First-principles data

anisotropic Eliashberg theory in r2SCAN run on AlZn2Cu3 (space group Cmmm) finished: r2SCAN superconducting critical temperature from the anisotropic Eliashberg equations = 0.0 K
anisotropic Eliashberg theory in r2SCAN run on Zr5Sc3N8 (space group R-3m) finished: r2SCAN superconducting critical temperature from the anisotropic Eliashberg equations = 8.0 K